Computed values

Calculations on the Sᵢ defect in yttrium thiophosphate [I4₁/acd, tetragonal] (growth conditions giving the lowest defect formation energy) with r²SCAN with HSE06 band edges (remark: further charges may be stable) yield a formation energy E_f of the defect with charge +2 for a Fermi level at the top of the valence band of -0.41 eV, a formation energy E_f of the defect with charge +1 for a Fermi level at the top of the valence band of 0.51 eV, a formation energy E_f of the defect with charge 0 for a Fermi level at the top of the valence band of 1.36 eV and a formation energy E_f of the defect with charge -2 for a Fermi level at the top of the valence band of 6.36 eV.
With anisotropic Eliashberg theory in r²SCAN, we obtain for H₂N₆TiZr₆ [R3m, rhombohedral] a Tc within anisotropic Migdal-Eliashberg theory at the r2SCAN level of 5.8 K.
Calculations on amorphous Y-doped SiO₂ (6 cation % Y) with r2SCAN (remark: a learned potential made the glass) yield a calculated bandgap with tail states of 5.191 eV.
With r²SCAN+rVV10, we obtain for BaBiLi [P6₃/mmc, hexagonal] (T = 300 K) a cutoff frequency for 50% of the phonon heat transport in 100 nm grains of 49 cm-1 and a cutoff frequency for 90% of the phonon heat transport in 100 nm grains of 73 cm-1.
With r²SCAN+rVV10, we obtain for Ca₂Se₄Si [Ama2, orthorhombic] a mean vibrational wavenumber of the Ca sublattice of 149 cm-1, a mean vibrational wavenumber of the Si sublattice of 373 cm-1 and a mean vibrational wavenumber of the Se sublattice of 138 cm-1.
Calculations on BCTi₂ [Cmcm, orthorhombic] with r2SCAN yield a mass per unit volume of 4.68 g/cm3, a formation energy ΔEcp relative to the most competing phases of 34 meV atom⁻¹, a crystal binding energy relative to isolated atoms of 6.74 eV/atom and a DOS at EF of 0.36 per eV per atom.
Calculations on Ba₄IrO₆ [R-3c, rhombohedral] with HSE06 yield a calculated energy gap of 1.53 eV.
With HSE06, we obtain for Ca2LaAlN [P4/mmm] a cell volume per atom of 24.7 A^3/atom.
With r2SCAN, we obtain for Ga₂Ti₆Zn [C2/m, monoclinic] a σ_abs/V for a small spherical nanoparticle in water at λ = 400–700 nm of 13 μm²/μm³ and a σ_abs/V for a small spherical nanoparticle in water at λ = 700–1350 nm of 4.8 μm²/μm³.
Calculations on AlCuRhTi [F-43m, cubic] with r2SCAN yield a stiffness coefficient c11 of 220 GPa, a stiffness coefficient c12 of 158 GPa and a stiffness coefficient c44 of 94.7 GPa.
Calculations on HgSe₄Tm₂ [Fd-3m, cubic] with HSE06 (remark: 4f levels left out) yield a calculated smallest direct gap of 0.61 eV.
With sX-LDA, we obtain for the (100) Al₃As₂Sb surface [Pmn2₁, orthorhombic] (slab thickness = 12.4 Å) a calculated Eg (direct) of 1.363 eV.
Calculations on CuPtTaO6 [P42nm] with r2SCAN yield an energy above the hull (EAH) of 50 meV atom⁻¹, a crystal binding energy relative to isolated atoms of 5.38 eV/atom, a mass per unit volume of 9.13 g/cm3 and a formation enthalpy with spin-orbit coupling of -1.545 eV/atom.
With r2SCAN, we obtain for Cu₂GaTi₃ [P4/mmm, tetragonal] an average atomic basin volume of titanium from Bader analysis of 11.4 Å³, an average atomic basin volume of copper from Bader analysis of 17.3 Å³ and an average atomic basin volume of gallium from Bader analysis of 19.3 Å³.
With HSE06, we obtain for Br₂Fe₂O₅Sr₃ [I4/mmm, tetragonal] a calculated monolayer energy gap of 3.67 eV.
Calculations on Heusler AlNi₂Zr with vdW-DF-cx yield a cell volume per atom of 14.0 A^3/atom.
Calculations on CaCoGe₂Mn [I-4m2, tetragonal] with r²SCAN+rVV10 (remark: doubtful) yield an electronic DOS in a window of about ±0.4 eV centered on the Fermi energy of 0.412 states/eV per atom, a spin polarisation in the vicinity of the Fermi level of 4.83 % and a largest atomic spin magnetic moment of 3.439 μ_B.
Calculations on the (112) Cu₂MgS₂Se₂Si surface [Fmm2, orthorhombic] (top layer Cu₂SeS, then MgSiSeS, from the bulk band edges) with r2SCAN yield an E_vac − E_VBM of 5.49 eV.
With r2SCAN, we obtain for the (100) SnV₃ surface [Pm-3n, cubic] (top layer V₂Sn, then V) a work function of 4.34 eV.
Calculations on AlLa₂Si₂ [Pbam, orthorhombic] with r2SCAN yield an imaginary dielectric function ε2 (interband only) at 0.5 eV of 44, an imaginary dielectric function ε2 (interband only) at 0.75 eV of 35, an imaginary dielectric function ε2 (interband only) at 1 eV of 28, an imaginary dielectric function ε2 (interband only) at 1.25 eV of 29, an imaginary dielectric function ε2 (interband only) at 1.5 eV of 27 and an imaginary dielectric function ε2 (interband only) at 2 eV of 25.
With r2SCAN, we obtain for NiRhTa [P6₃/mmc, hexagonal] (remark: metallic, and in good metals electrons carry most of the heat) an electronic thermal conductivity LσT at room temperature (Wiedemann–Franz) of 30 W/mK, a bulk-to-shear modulus ratio of 2.89, a longitudinal sound velocity of 5.27 km/s, a transverse wave speed cT of 2.56 km/s, an average sound velocity of 2.88 km/s, a ΘD of 357 K and a minimum lattice contribution to the thermal conductivity of 1.0 W/mK.
With r²SCAN shifted to the HSE06 gap, we obtain for CuO₆Se₂Sr [C2/c, monoclinic] a 589 nm refractive index along an indicatrix axis inclined at 35° to a of 1.70, a refractive index (589 nm, 35° from c) of 1.87 and a refractive index nb at 589 nm of 1.91.
With r²SCAN+rVV10 shifted to the HSE06 gap, we obtain for Na₄PoSe [P4/mmm, tetragonal] an ordinary-ray index of refraction at a wavelength of 589 nm of 2.28 and a refractive index along the c axis at 589 nm of 2.27.
Calculations on rhodium pentafluoride [C2/c, monoclinic] with r²SCAN+rVV10 (remark: Some of its fitted couplings may be false, so none of these values can be relied on) yield a paramagnetic Curie–Weiss temperature of -7.8 K.